Calculated properties

| compound | space group | case | functional | remark | result |
|---|---|---|---|---|---|
| Li4FeNbPo2O12 | P1 | - | r2SCAN | - | sizes of spin moments (with spin-orbit coupling, Fe) 3.65 μB |
| Ni(C2H8N2)(C2O4) | C2/m | - | r²SCAN+rVV10 and HSE06 | - | static dielectric constant 4 |
| Rb3TaPo3Se | R3m | - | r²SCAN+rVV10 | - | hole mass (in the ab plane) 0.57 m_e; hole mass (along c) 1.7 m_e |
| CaSc4Pt5 | P4/mmm | - | r2SCAN | - | shear modulus 45.0 GPa; Young's modulus 120 GPa; Poisson ratio 0.34; density 10.8 g/cm³; hydrostatic bulk modulus 124 GPa; universal anisotropy index 0.16 |
| HfSeH2 | R3m | (0001)-plane biaxial strain: -2.25% | vdW-DF3-opt1 | without LO-TO splitting | highest zone-center phonon frequency 1517 cm-1 |
| V2RhSi2 | P4/mbm | using the Ti2RhSi2 cell parameters | HSE06 | - | calculated band gap 0.0 eV |
| X2-Er2SiO5 | - | 600 K | r2SCAN | - | lattice thermal conductivity within one 100 nm grain (a) 1.7 W/(m K); lattice thermal conductivity within one 100 nm grain (b) 1.8 W/(m K); lattice thermal conductivity within one 100 nm grain (c) 1.7 W/(m K) |
| Sn3As4 | P-43m | temperature: 900, bands: hse06, doping: 19 | r²SCAN's bands fitted to HSE06's (with spin-orbit coupling) | - | band gap of the bands used, in HSE06 with spin-orbit coupling, negative for an overlap 1.09 eV |
| NaGaCl2F2 | Cmcm | - | r2SCAN | - | quadrupole coupling size (Ga) 11.6 MHz; highest NQR line (Ga) 6.39 MHz; field gradient Vzz (Cl) 18.2 ×10²¹ V/m²; field gradient's asymmetry (Cl) 0.20; quadrupole coupling size (Cl) 35.9 MHz; highest NQR line (Cl) 18.1 MHz |
| weberite-type Y3TaO7 | C222_1 | point defect V_Y, Wyck. 4a, frac. coords. -0.03 0 0 | r²SCAN with HSE06 band edges | - | unpaired electrons (charge +2) 1; unpaired electrons (charge 0) 1; unpaired electrons (charge -1) 0.00; unpaired electrons (charge -2) 1; unpaired electrons (charge -3) 0.00 |
| Co5Pt4 | I4/mmm | - | r²SCAN + spin-orbit coupling | - | magnetic anisotropy constant 6.96 MJ/m³; magnetic anisotropy energy 1.0 meV per magnetic atom; magnetic anisotropy field 16 T; magnetic hardness parameter 2.67; bound on the energy product 244 kJ/m³; spin magnetisation 1.11 T |
| ScNi2RhB | P4/mmm | - | r2SCAN | metallic, and in good metals electrons carry most of the heat | bulk over shear modulus 5.03; longitudinal sound speed 5.64 km/s; transverse sound speed 2.24 km/s; mean sound speed 2.53 km/s; Debye temperature 326 K; minimum lattice thermal conductivity 1.1 W/(m K) |
| sinoite (Si2N2O) | - | point defect O_N | HSE06 | some electrons of O_N(-3) may be the host's own | net spin moment (charge -3) 0 μB |
| Mg2Ag9Sn | P4/mmm | - | r2SCAN | - | elastic constant (C11) 107 GPa; elastic constant (C12) 78.4 GPa; elastic constant (C13) 80.9 GPa; elastic constant (C33) 102 GPa; elastic constant (C44) 47.5 GPa; elastic constant (C66) 38.2 GPa |
| AlN(10-10) grown on La2O2Se(01-11) | - | - | r²SCAN+rVV10 | - | work of separation 1.40 J/m²; shortest distance across 1.80 Å; interface dipole 0.833 eV |
| C16H12CoN2O4 | Cc | - | r²SCAN+rVV10 | - | bulk modulus 19 GPa |